{"formula": "CaPbMoO5", "sg": "Imm2", "xc": "vdW-DF-C09", "cell volume (Z = 2) [Å³]": 263.3}
{"formula": "Ti3MoN2", "sg": "C222", "xc": "PBE", "cell volume (Z = 4) [Å³]": 301.5}
{"formula": "MgIr4Zn8", "sg": "I4/mmm", "xc": "r2SCAN", "cell volume [Å³]": 401.7, "number of atoms in the cell": 26}
{"formula": "Cs2RbCl3", "sg": "P-3m1", "xc": "PET-OMAD-S (machine-learned potential)", "cell volume (6 atoms) [Å³]": 193.7}
{"formula": "Mg2TiO4", "sg": "Imma", "xc": "PBEsol", "cell volume (Z = 8) [Å³]": 598.3}
{"formula": "Ti2InN", "sg": "R-3m", "xc": "MACE-MPA-0 (machine-learned potential)", "cell volume (hexagonal axes) [Å³]": 175.6, "number of formula units Z": 3}
{"formula": "alpha-NaFeO2-type KBiS2", "xc": "r2SCAN", "cell volume (hexagonal axes, Z = 3) [Å³]": 327.4}
{"formula": "Zr3PdPt2Ga2Al", "sg": "Amm2", "xc": "r2SCAN", "cell volume [Å³]": 316.6, "number of formula units Z": 2}
{"formula": "ScTi2N3", "sg": "Immm", "xc": "r2SCAN", "cell volume (Z = 2) [Å³]": 120.2}
{"formula": "Pd6Si", "sg": "P4/mmm", "xc": "OFR2", "cell volume [Å³]": 103.9, "number of atoms in the cell": 7, "volume per atom [Å³]": 14.85}
{"formula": "Pd2MnSn", "sg": "Fm-3m", "xc": "r2SCAN", "cell volume (Z = 4) [Å³]": 260.8, "volume per atom [Å³]": 16.30}
{"formula": "SnSO5", "sg": "Pnma", "xc": "PBE", "cell volume (28 atoms) [Å³]": 436.8}
{"formula": "Cu2TiO3", "sg": "C2/m", "xc": "HSE06", "cell volume [Å³]": 279.1, "number of atoms in the cell": 24, "volume per atom [Å³]": 11.63}
{"formula": "LaY5Cl6", "sg": "Cm", "xc": "r²SCAN+D3(BJ)", "cell volume (24 atoms) [Å³]": 687.8}
{"formula": "Cu2SnS3", "sg": "Cc", "xc": "rVV10", "cell volume [Å³]": 502.6, "number of formula units Z": 4}
{"formula": "PtAgCu2", "sg": "P4/mmm", "xc": "PET-OMat-S (machine-learned potential)", "cell volume [Å³]": 56.96, "number of atoms in the cell": 4, "volume per atom [Å³]": 14.24}